Compound, Symmetry, Theory, Result
CdMn3S4, Cmmm, r²SCAN, "energy gain of the lowest magnetic state found (collinear or noncollinear) over the trial's own order 8.6 meV per magnetic atom; energy gain of noncollinear order at fixed geometry 0.0 meV per magnetic atom; noncollinear stabilization energy relative to the most stable collinear configuration 0.0 meV per magnetic atom; stabilisation energy of non-coplanar magnetic order with respect to the lowest-energy planar or collinear order 0.0 meV per magnetic atom; energy gain of the most stable spin configuration, collinear or otherwise, over ferromagnetic alignment 75 meV per magnetic atom; magnetisation with non-collinear order allowed 0.00 T"
MnInGaS₄, P3m1, r²SCAN, "energy gain of the lowest magnetic state found (collinear or noncollinear) over the trial's own order 13.1 meV per magnetic atom; energy gain of noncollinear order at fixed geometry 12.6 meV per magnetic atom; spin-spin angle θ_ij of the nearest noncollinear pair 120 °; noncollinear stabilization energy relative to the most stable collinear configuration 13.1 meV per magnetic atom; stabilisation energy of non-coplanar magnetic order with respect to the lowest-energy planar or collinear order 0.0 meV per magnetic atom; energy gain of the most stable spin configuration, collinear or otherwise, over ferromagnetic alignment 128 meV per magnetic atom"